* Tl4AtCl3 in Cmmm: r2SCAN+rVV10 principal component of the electric field gradient at the astatine site 4.72 ×10²¹ V/m², quadrupole asymmetry parameter for astatine 0.80
* TiAg3 in P4/nmm: r2SCAN principal component of the electric field gradient at the titanium site -0.05 ×10²¹ V/m², quadrupole asymmetry parameter for titanium 0.00, magnitude of CQ(Ti) 0.275 MHz, highest nuclear quadrupole resonance frequency of titanium 0.059 MHz